Computed values

Compound & Symmetry & Functional & Remark & Result \\
\hline
BaYZn₂Ge₂ & P3̄m1 & r2SCAN & - & volume of the unit cell (6 atoms) 141.7 Å³ \\
GdO(NO₃) & Aem2 & HSE06 & - & volume of the unit cell 347.5 Å³; number of formula units Z 4 \\
YZr & P6̄m2 & PET-MAD-S 1.6 (machine-learned potential) & - & volume of the unit cell 54.73 Å³; number of formula units Z 1 \\
Sc₂Sn₃Cl₁₂ & Pm & r2SCAN+rVV10 & - & volume of the unit cell 480.4 Å³; number of atoms in the cell 17 \\
FeNiB₂ & Pmn2₁ & PET-OMAD-S (machine-learned potential) & - & volume of the unit cell 61.61 Å³; number of atoms in the cell 8 \\
HfZr3N4 & C2/m & PBEsol & - & volume of the unit cell 187.0 Å³; number of atoms in the cell 16 \\
Rh₃Ga₂Al & P4/mmm & PBEsol & - & volume of the unit cell (6 atoms) 79.91 Å³ \\
Co₄SiGe & Pmc2₁ & MACE-MPA-0 (machine-learned potential) & - & volume of the unit cell 133.3 Å³; number of formula units Z 2 \\
K₂OsO₂Cl₄ & I4/mmm & PBE & - & volume of the unit cell (18 atoms) 460.1 Å³ \\
Sr₂CrNpO₆ & I4/m & r2SCAN+U & - & volume of the unit cell 268.0 Å³; number of formula units Z 2 \\
La₂CoPt₃As₄ & P4̄m2 & r2SCAN & - & volume of the unit cell (Z = 1) 193.2 Å³ \\
Mg₂NiH₄ & Cmmm & PBEsol & - & volume of the unit cell (Z = 4) 252.6 Å³ \\
VCu8 & I4/mmm & PBEsol & not the ground state & volume of the unit cell 210.2 Å³; number of formula units Z 2 \\
Ir5CoAl4 & P4/mmm & PBEsol & - & volume of the unit cell (10 atoms) 132.2 Å³; volume per atom 13.22 Å³ \\
Co₂NiAl₄ & R3̄m & PBEsol & - & volume of the unit cell (hexagonal axes, Z = 3) 266.4 Å³; volume per atom 12.68 Å³ \\
NbPdSe₅ & Cmcm & r2SCAN+rVV10 & - & volume of the unit cell 630.3 Å³; number of atoms in the cell 28 \\